Computed values

* orthorhombic Y2TiO5 (Pnma), vacancy on the O sublattice, site 4c at 0.27 0.25 0.38, in the growth that favours it most: r²SCAN with HSE06 band edges (remark: further charges may be stable) defect formation energy at mid-gap -1.36 eV
* Lu2WO6 (P212121), O interstitial, in the growth that favours it most: r²SCAN with HSE06 band edges defect formation energy at mid-gap 2.29 eV